Calculated properties

HSE06 run on BaHgPH [P4/nmm] (remark: doubtful: the gap is so narrow that the bands may be inverted) finished: effective mass of electrons = 0.18 mₑ
r2SCAN run on WNa5O4N [#36] finished: effective mass of electrons = 2.20 mₑ
SCAN+rVV10 run on Ag2BeGeSe4 [#82] finished: effective mass of electrons = 0.13 mₑ
r²SCAN+U+rVV10 run on TiCsI3 [#15] finished: effective mass of electrons = 5.70 mₑ
TASK run on ScCuBe2Te4 [#121] finished: effective mass of electrons = 0.84 mₑ
r²SCAN+rVV10 run on YLa2K3S6 [#12] finished: effective mass of electrons = 0.67 mₑ
r2SCAN run on triclinic Cu4O9As2 finished: effective mass of electrons = 6.10 mₑ
PBEsol run on Ag3NaBr3I [#123] finished: effective mass of electrons = 0.19 mₑ
r2SCAN run on Li13P4N10Br3 [#225] finished: effective mass of electrons = 0.76 mₑ
LDA run on Ga2TeS [C2/m] (remark: doubtful) finished: effective mass of electrons = 0.16 mₑ
r2SCAN run on Mo3InLiK2O12 [#4] finished: effective mass of electrons = 2.30 mₑ
PBEsol run on BiSr2Cl [#166] finished: effective mass of electrons = 0.14 mₑ